compound & symmetry & system & functional & remark & result \\
\hline
cubic Na$_{6}$PbI$_{8}$ & Fm-3m & - & r2SCAN+rVV10 & - & energy above the convex hull 1 meV/atom; cohesive energy of the solid 2.76 eV/atom; crystal density 4.31 g/cm³; E$_{form}$ (SOC) -1.293 eV/atom \\
Pt_W substitutional defect at the interface between WSi$_{2}$(110) and Si(111) & - & 0.49×10¹⁴/cm² & r2SCAN meta-GGA & another sort of site lies lower; an idealized interface; this method failed its lab check & electron Schottky barrier height shift, doped minus undoped -0.01 eV \\
Ho3Er3Ta4B20 & P6/mmm & - & DFT-LDA & - & modulus of rigidity (G) 228 GPa; E 520 GPa \\
La16CdNi7Ir8O48 & P-1 & - & r2SCAN+U & - & heat of formation -2.5 eV/atom \\
triclinic C$_{10}$H$_{12}$N$_{4}$O$_{5}$S & P1 & - & r2SCAN+rVV10 & - & electron density-of-states effective mass 13 m₀; effective density of states for electrons at T = 300 K 1.1e+21 cm^-3; energy offset of the second conduction band from the first 0.79 eV; hole mass 8.9 m₀; hole density-of-states effective mass 9.3 m₀; N$_{v}$ at 300 K 7.2e+20 cm^-3 \\
trigonal K$_{2}$PdC$_{2}$ & P-3m1 & temperature: 300 K & r2SCAN meta-GGA & - & third-order anharmonic force in classically sampled thermal configurations as a percent of the harmonic force 20 \\
GeH3F & P21/c & - & r2SCAN+D3(BJ) & - & m$_{e}$* 0.59 m₀ \\
orthorhombic La$_{5}$Ir$_{2}$Sn$_{2}$ & Cmce & - & r2SCAN meta-GGA & - & ρλ along the worst axis 41.8 ×10⁻¹⁶ Ω m² \\
CoAg5 & Cmmm & - & HSEsol & not the ground state & average volume per atom 16 Å3/atom \\
monoclinic CoIr$_{3}$ & C2/m & - & r2SCAN meta-GGA & - & size of the spin moment per cobalt atom with spin-orbit interaction included 1.93 μB \\
tetragonal ordered Mg$_{0.5}$Cd$_{0.5}$Se & I-42d & - & G0W0 with the Wannier-Mott model (from r2SCAN) & - & lowest direct exciton energy (G0W0+BSE) 3.02 eV \\
triclinic C$_{12}$H$_{9}$Cl$_{3}$N$_{2}$Sn & P-1 & - & r2SCAN with spin–orbit coupling & - & r2SCAN band gap with spin-orbit coupling 1.86 eV \\